Simulation summary

Ba₂PoMnO₆ (Fm3̄m) by PBEsol+SOC (remark: not the ground state) → net magnetic moment μ 0.30 Bohr magnetons per atom
CePuAl₄ (F4̄3m) by DFT-r2SCAN → cell volume per atom 20.4 Å³ per atom